First-principles data

crystal, symmetry, functional, number of electrons per f.u. not assigned to any atom
Sc12Fe6In, Im-3, r2SCAN meta-GGA, 0.22